Computed values

Crystal  Symmetry  System  Functional  Electronic band gap used (HSE06 hybrid functional, spin-orbit effects included) [eV]
monoclinic TlCuPSe3  P21/c  -  r2SCAN's bands fitted to HSE06's (with spin-orbit coupling)  1.98
orthorhombic CdAlBiTe  Pca21  temperature: 300, bands: hse06, carriers: electrons, doping: 19  r2SCAN's bands fitted to HSE06's (with spin-orbit coupling)  0.45